graphite (carbon) in P63/mmc, hexagonal, isolated sheet, layer count 1 / DFT-LDA / cleaving energy 0.19 J/m^2